First-principles data

r²SCAN run on RhTmGe (space group Pnma) finished: lightness (L*) = 73, CIELAB a* = -4, b* = 2, chroma in the CIE L*a*b* colour space = 5
rev-vdW-DF2 run on VOBr3 (space group Aem2) finished: V/N = 31 Å3/atom
r2SCAN+rVV10 run on BaPd(010)/Si₂CN₄(100) stack finished: minimum interfacial distance = 2.42 Å, interfacial dipole = -2.79 eV
r²SCAN run on Cr₂TaB₆ (space group P6/mmm) finished: Ta 5d orbital occupancy per atom = 3.9, occupied Ta 5d band center relative to the Fermi level = -4.87 eV, Cr 3d orbital occupancy per atom = 5.0, occupied Cr 3d band center relative to the Fermi level = -2.91 eV, B 2p orbital occupancy per atom = 2.6, occupied B 2p band center relative to the Fermi level = -6.14 eV
r²SCAN run on In₂PdNi (space group Pmm2), (001)-plane biaxial strain: -0.5% finished: computed band-gap energy = 0.0 eV
GGA-PBEsol run on GaPt₂Fe (space group I4/mmm) finished: lattice constant a = 3.900 Å, unit cell dimension c = 7.326 Å, density = 15.37 g/cc, nearest-neighbor distance averaged over all atoms = 2.675 Å
GGA-PBEsol run on post-perovskite PtCaO₃ finished: VRH shear modulus G = 75.18 GPa, VRH Young's modulus = 196.0 GPa, ν_H = 0.303, polycrystalline P-wave velocity = 5.665 km s⁻¹, v_t (polycrystal) = 3.010 km s⁻¹
r²SCAN run on Ru₇Hf₄Si₆ (space group Im-3m) finished: Ru–Si nearest-neighbor distance = 2.49 Å, Hf–Ru nearest-neighbor distance = 2.83 Å
r2SCAN with HSE06's shift run on melt-quenched amorphous La₂O₃–Sc₂O₃ (76 mol% La₂O₃, 24 mol% Sc₂O₃) (remark: a learned potential made the glass) finished: computed optical band gap (Tauc) = 5.024 eV, real part of the refractive index at 633 nm = 2.094
HSE run on CaCr2O2(PO4)2 (space group Fddd) finished: computed band-gap energy = 0.3 eV
PBE0 run on beta-Ga2O3 (space group C2/m), Zn on Ga's site next to interstitial Ga (remark: at or just beyond a band edge in HSE06) finished: transition level (+2/0) above E_v = 4.69 eV, transition level (+2/0) below E_c = 0.21 eV
r²SCAN run on Zn2SnSiN4 (space group Pmn21) (remark: signs depend on the cell's orientation) finished: electronic contribution to the electro-optic coefficient r13 = 0.03 pm/V, electronic contribution to the electro-optic coefficient r23 = 0.01 pm/V, electronic contribution to the electro-optic coefficient r42 = 0.01 pm/V, electronic contribution to the electro-optic coefficient r51 = 0.03 pm/V, electronic contribution to the electro-optic coefficient r33 = -0.53 pm/V
r²SCAN run on FeSc₂Si₂ (space group C2/m) finished: V/N = 16 Å3/atom
a dielectric-dependent hybrid+SOC run on PbSnO₃/Ca₀.₅Sr₀.₅ZrO₃ heterojunction grown on PbSnO₃(001) (remark: this method failed a lab check: barrier for electrons) finished: CBM of Ca0.5Sr0.5ZrO3 relative to PbSnO3 = 1.919 eV
r²SCAN run on IrPd3Ge2Si2 (space group P4mm) (remark: doubtful: it includes the strain energy of another functional's geometry) finished: formation energy per atom = -0.4 eV atom⁻¹
r²SCAN run on cristobalite-type AlPO₄ (space group I-4) finished: computed minimum direct band gap = 6.488 eV
r²SCAN run on CaScO₄B (space group Pnma) finished: stiffness coefficient c44 = 36.5 GPa, stiffness coefficient c55 = 92.8 GPa, stiffness coefficient c66 = 35.1 GPa
HSE run on InGaSb₂(100) [zincblende (110)] on CdTe(110) (remark: not checked against measurements) finished: VBM of InGaSb₂ relative to CdTe = 0.79 eV, CBM of InGaSb₂ relative to CdTe = -0.39 eV
PET-OMat-S (machine-learned potential) run on NiMgO₂ (space group Pmmm), under uniaxial strain of -4.5% in the [001] direction finished: maximum zone-centre phonon frequency ω_max of the modelled cell = 603.3 cm⁻¹, E_strain = 17.41 meV per atom, applied uniaxial stress (σ > 0 for tension) = -14.29 GPa
r2SCAN+rVV10 with HSE06 band edges run on VTc(111) deposited on CdF₂(111) (remark: this method failed a lab check: a barrier's change between two metals on one substrate) finished: Schottky barrier Φ_n = 0.0358 eV, Schottky barrier Φ_p = 5.19 eV
r2SCAN+rVV10 run on C₁₂H₉FOS₂ (space group P2₁) finished: hull distance = 222 meV per atom, energy of cohesion = 5.06 eV atom⁻¹, density = 1.57 g/cc
GGA-PBEsol run on ScCs₂Cl₅ (space group P4/mmm) finished: formation energy per atom = -2.2 eV atom⁻¹
r²SCAN run on Ir₂ZrMg (space group P4/mmm) finished: density of states at the Fermi energy = 0.29 per eV per atom
r²SCAN run on Fe₆MgY₁₂ (space group Im-3) finished: minimum Fe–Fe interatomic distance = 2.19 Å, Y–Fe nearest-neighbor distance = 2.78 Å, Y–Mg nearest-neighbor distance = 3.52 Å